Computed values

[r²SCAN+rVV10] ordered W0.25Mo0.75S2 (space group P-6m2, #187), at 600 K: cubic forces at classical thermal displacements percent of harmonic = 17, four phonon percent of heat carrying phonons scattering = 6, tunnelling percent of conductivity = 0.00
[r²SCAN+rVV10] SrBi2Te4 (space group R-3m, #166), at 300 K: cubic forces at classical thermal displacements percent of harmonic = 22, four phonon percent of heat carrying phonons scattering = 8, tunnelling percent of conductivity = 6